Calculated properties

Crystal & Symmetry & Method & Bulk modulus [GPa] \\
\hline
KFe$_2$SbO$_6$ & R-3, #148 & r2SCAN+U & 62 \\
CrThO4(IO3)2 & P212121 & r²SCAN & 39 \\